- Rb2NaRhI4Br2 in C2/m: DFT (LDA) cell volume V 673.0 Å³, number of atoms in the cell 20, volume per atom 33.65 Å³
- Ca4Rh4Si3 in C2/c: DFT-r2SCAN volume of the conventional unit cell (Z = 4) 842.6 Å³, volume per atom 19.15 Å³
- AuCOCl in Cmcm: HSE06+D3 volume of the conventional unit cell 342.2 Å³, number of formula units Z 4
- SbSeBr in P3m1: r2SCAN+D3(BJ) unit cell volume 89.72 Å³, number of atoms in the cell 3, volume per atom 29.91 Å³
- TaTi2AlB in P4/mmm: DFT (LDA) cell volume (Z = 1) 75.11 Å³
- Cs2SrVO4 in P21/m: r2SCAN+U unit-cell volume (16 atoms) 341.3 Å³
- AgInTeSe in P21: DFT-PBEsol cell volume 483.0 Å³, number of formula units Z 4
- LiRh3O6 in C2/m: DFT-r2SCAN unit-cell volume 228.0 Å³, number of atoms in the cell 20
- MoNi9As2 in P4/mmm: DFT-PBEsol volume of the conventional unit cell (Z = 1) 135.4 Å³
- PtNiGe2 in Pmc21: MACE-MPA-0 (machine-learned potential) unit-cell volume (8 atoms) 122.4 Å³
- KMgBr3 in Pnma: r2SCAN+rVV10 volume of the conventional unit cell 555.8 Å³, number of formula units Z 4, volume per atom 27.79 Å³
- rock-salt LaTe in Fm-3m: DFT-r2SCAN volume of the unit cell 273.9 Å³, number of formula units Z 4
- HfPtO4 in I41md: DFT-r2SCAN unit-cell volume (24 atoms) 283.1 Å³
- Zr6CO in P312: DFT-r2SCAN volume of the conventional unit cell (8 atoms) 149.0 Å³
- CaAl2HfO6 in Imm2: SevenNet-l3i5 (machine-learned potential) conventional cell volume 202.8 Å³, number of formula units Z 2
- PtCuAl2 in P4/mmm: DFT-r2SCAN cell volume (Z = 1) 55.26 Å³, volume per atom 13.82 Å³
- FeCr2Se4 in C2/m: DFT-r2SCAN unit cell volume 271.9 Å³, number of formula units Z 2
- Nb3CO2 in Amm2: MACE-MPA-0 (machine-learned potential) (remark: doubtful: it relaxed to a cell whose proportions differ from the given one's by over 8%) unit-cell volume 137.8 Å³, number of atoms in the cell 12
- Ni3PdCu8Si4 in Immm: DFT-r2SCAN conventional cell volume 368.8 Å³, number of atoms in the cell 32
- MgHfCr4Ga2 in P4/mmm: r2SCAN+rVV10 unit cell volume (8 atoms) 126.0 Å³
- Y4Pt2Zn5 in P2/m: DFT-r2SCAN unit-cell volume (11 atoms) 233.3 Å³
- Mo3GaC2 in P-6m2: DFT-r2SCAN volume of the unit cell (Z = 2) 145.2 Å³
- LiFeSiO4 in Pc: DFT-PBE unit-cell volume (14 atoms) 176.3 Å³
- Ti3Co3GeSi2 in P-6: DFT-PBEsol cell volume V (Z = 1) 114.8 Å³